| Crystal | Space group | Functional | Result |
|---|---|---|---|
| Heusler Ni2SnV | - | r²SCAN+D4 | formation energy -0.15 eV per atom |
| LaN8Np3Sr2 | Cm, no. 8 | r²SCAN | states at Fermi level with spin-orbit coupling 0.10 per eV per atom |
| Ge6HfMn6 | P6/mmm, no. 191 | PBEsol | plasma energy (carriers by spin, each) 1.3 eV; states at Fermi level (carriers by spin, each) 0.17 per eV per atom; electron phonon coupling lambda (carriers by spin, each) 0.24; transport electron phonon coupling (carriers by spin, each) 0.24 |
| Ni2RhSb | I-4m2, no. 119 | r²SCAN | mean Bader basin volume (Ni) 11.2 Å³; mean Bader basin volume (Rh) 15.5 Å³; mean Bader basin volume (Sb) 16.1 Å³ |
| zirconium disilicide (ZrSi2) | Cmcm, no. 63 | r²SCAN | vibrational free energy (50 K) 48 meV/atom; vibrational free energy (100 K) 47 meV/atom; vibrational free energy (200 K) 37 meV/atom; vibrational free energy (298 K) 17 meV/atom; vibrational free energy (600 K) -82 meV/atom; vibrational free energy (1000 K) -271 meV/atom |
| SrBiO3 | R3 | r²SCAN | rms displacement along one axis at 0 K (Sr) 0.041 Å; rms displacement along one axis at 0 K (Bi) 0.030 Å; rms displacement along one axis at 0 K (O) 0.063 Å |
| Ag2Ba2In | Immm, no. 71 | r²SCAN | bulk modulus 33 GPa |
| As2Ga4InP3 | R3m, no. 160 | r²SCAN | hole mass (harmonic mean over directions) 0.194 m_e |